1. iron pyrite (FeS2): B3LYP calculated minimum vertical gap between the valence and conduction bands 3.33 eV
2. KSmSe2 (#166), for T = 300 K: r²SCAN+rVV10 median group velocity vg of the heat carriers in the most thermally resistive direction 0.96 km s⁻¹, median heat-carrier lifetime in the least thermally conductive direction 12 ps
3. LiIn2N2 (#166): r²SCAN+rVV10 atomic volume 15 Å³ per atom
4. Rb2NiFeSe4 (#70): r²SCAN+rVV10 magnetic moment per atom 0.2 μB per atom
5. InTaSe4 (P2/c): HISS+SOC atomic volume 25 Å³ per atom
6. BeSnSb2 (#122): PET-OMAD-S (machine-learned potential) formation energy from the elements 0.0 eV per atom
7. ZnO (#186): r2SCAN (remark: signs depend on the cell's orientation) d33 (SHG) -24.0 pm/V, d31 (SHG) 10.5 pm/V
8. Sr4ZnRe2O12 (#166), electrons: r²SCAN + spin-orbit coupling thermopower at 900 K for a doping level of 1e+18 cm⁻³ -820 μV K⁻¹, thermopower at 900 K for a doping level of 1e+19 cm⁻³ -621 μV K⁻¹, thermopower at 900 K for a doping level of 1e+20 cm⁻³ -423 μV K⁻¹, thermopower at 900 K for a doping level of 1e+21 cm⁻³ -224 μV K⁻¹
9. YB2C (Pbam), (201) surface, ending in B over B and Y: r2SCAN surface relaxation Δz of the outer B atoms (relative to the slab center, outward positive) -0.55 Å
10. Mg2WMoO6 (#1): r²SCAN+U shifted to the HSE06 gap calculated offset of the absorption onset above the band gap 0.08 eV, photon energy hν at the 10 per micron onset of direct absorption 2.46 eV, optical absorption coefficient for vertical transitions at a wavelength of 589 nm 2.7 per μm, maximum theoretical PV efficiency for a 0.5-micrometer-thick absorber (direct absorption only) 26.6 %
11. hexagonal WC: r2SCAN Fermi-level density of states g(EF) in the presence of SOC 0.13 per eV per atom, atomization energy per atom with SOC 7.76 eV per atom; vs experimental value: cohesive energy = 8.31 eV per atom (hexagonal, atomization energy from thermochemical data at 298 K)
12. CaCrTeO6 (P-31c): r2SCAN root-mean-square displacement of Ca along one axis at 298 K 0.085 Å, root-mean-square displacement of Cr along one axis at 298 K 0.069 Å, root-mean-square displacement of Te along one axis at 298 K 0.065 Å, root-mean-square displacement of O along one axis at 298 K 0.084 Å